DFT results

[r²SCAN+rVV10] K2MnHf2Se6 (space group C2/m): valence-band separation E_v1 − E_v2 within the VBM spin channel = 0.05 eV
[r²SCAN+rVV10] C14H14CuN8O12 (space group P-1): valence-band separation E_v1 − E_v2 within the VBM spin channel = 0.22 eV, energy separation between the spin-up and spin-down valence-band maxima = 0.14 eV
[r²SCAN+U] Mg2CrTaO6 (space group P21/m): valence-band separation E_v1 − E_v2 within the VBM spin channel = 0.20 eV
[r2SCAN meta-GGA] tetragonal Li₂YPuF₈ (space group I-4, #82): valence-band separation E_v1 − E_v2 within the VBM spin channel = 0.33 eV